crystal & space group & system & method & remark & result \\
\hline
Ca2Rh5InAs2 & P4/mbm & - & r2SCAN meta-GGA & - & bare intraband plasma frequency ħω_p 3.34 eV; minimum principal-axis bare plasma energy ħω_p,min 1.89 eV; position of the lowest plasmon resonance 12.34 eV; plasmonic quality factor −ε$_{1}$/ε$_{2}$ at 633 nm 0.03; solar absorptance of an opaque sample 45 %; luminous transmittance T$_{lum}$ for a 10 nm thin film 27 % \\
orthorhombic SrSc$_{2}$O$_{4}$ & No. 63 & electron carriers & r²SCAN with spin–orbit coupling & - & Seebeck coefficient at 300 K and a carrier concentration of 1e+18 cm⁻³ -474 μV K⁻¹; Seebeck coefficient at 300 K and a carrier concentration of 1e+19 cm⁻³ -279 μV K⁻¹; Seebeck coefficient at 300 K and a carrier concentration of 1e+20 cm⁻³ -110 μV K⁻¹; Seebeck coefficient at 300 K and a carrier concentration of 1e+21 cm⁻³ -29 μV K⁻¹ \\
Ge–Sb–Se glass (17 at.% Ge, 34 at.% Sb and 49 at.% Se) & - & - & r2SCAN meta-GGA & a learned potential made the glass & ε$_{s}$ 23.709 \\
tetragonal BaSe$_{3}$ & No. 113 & selenium-site antimony, 2c (0, 0.5, 0.17) & DD-RSH-CAM & - & donor level (+/0) above E$_{v}$ 0.68 eV; donor level (+/0) below E$_{c}$ 1.47 eV; acceptor level (0/-) above E$_{v}$ 1.11 eV; acceptor level (0/-) below E$_{c}$ 1.04 eV \\